At the r2SCAN+U level, KRuO<sub>3</sub> (Pm-3m) shows a net magnetic moment per formula unit of 0.00 μB.
At the r²SCAN level, NaCrMo3N5 (R3m) shows a net magnetic moment per formula unit of 0.00 μB.
According to LDA (VWN), Cr<sub>2</sub>Fe (Fmmm) (remark: other calculations of this phase find no net moment) has a net magnetic moment per formula unit of 1.71 μB.
At the GGA-PBEsol level, MoIr<sub>2</sub>Co (Amm2) shows a net magnetic moment per formula unit of 0.49 μB.
According to HSE, Rb<sub>2</sub>HfO<sub>3</sub> (Pnma) has a net magnetic moment per formula unit of 0.00 μB.
At the r2SCAN+rVV10 level, SeO2 (Ama2) shows a net magnetic moment per formula unit of 0.00 μB.
At the r²SCAN level, YWC<sub>2</sub> (Pnma) shows a net magnetic moment per formula unit of 0.00 μB.
At the r2SCANh level, Sr<sub>16</sub>Ge<sub>15</sub>SiO<sub>48</sub> (Fm-3m) shows a net magnetic moment per formula unit of 0.00 μB.